Within SevenNet-0 (machine-learned potential), rhombohedral CsCrTe$_{2}$ (space group R$\bar{3}$m) is found to have a unit cell volume (hexagonal axes) of 406.1 Å³ and a number of atoms in the cell of 12.
hexagonal Mo$_{3}$ReC$_{4}$ (space group P$\bar{6}$m2) was studied in r²SCAN, where its unit cell volume (Z = 1) equals 81.76 Å³.
Within r2SCANh, LiHf2ReO8 (space group P2/c) is found to have a unit cell volume of 280.6 Å³, a number of formula units Z of 2 and a volume per atom of 11.69 Å³.
trigonal Rb$_{2}$NdScSe$_{4}$ (space group P$\bar{3}$m1) was studied in r2SCAN+rVV10, where its unit cell volume equals 238.0 Å³ and its number of atoms in the cell equals 8.
Within EAM (force field), trigonal CoNiCu$_{6}$ (space group P3m1) is found to have a unit cell volume of 94.02 Å³ and a number of formula units Z of 1.
rhombohedral MgZn$_{5}$Se$_{6}$ (space group R32) was studied in PBEsol, where its conventional cell volume (hexagonal axes, 36 atoms) equals 822.2 Å³.
AlB2-type BaGa$_{2}$ (space group P6/mmm) was studied in PET-OMat-S (machine-learned potential), where its volume of the unit cell (3 atoms) equals 88.41 Å³.
tetragonal BaGa$_{2}$Sb (space group P4mm) was studied in r2SCAN+D3(BJ), where its unit-cell volume (Z = 1) equals 117.0 Å³.
GeCuPF (space group P4/mmm) was studied in PBE, where its volume of the unit cell (4 atoms) equals 61.01 Å³ and its volume per atom equals 15.25 Å³.
Within PBEsol, PbZnSeTe (space group R3m) is found to have a cell volume (hexagonal axes, 24 atoms) of 780.9 Å³.
anatase hafnium oxide (space group I4$_{1}$/amd) was studied in MACE-MPA-0 (machine-learned potential), where its conventional cell volume equals 171.0 Å³ and its number of formula units Z equals 4.
rhombohedral manganese sulfide (MnS) (space group R$\bar{3}$m) was studied in SevenNet-0 (machine-learned potential), where its conventional cell volume (hexagonal axes, 6 atoms) equals 101.1 Å³.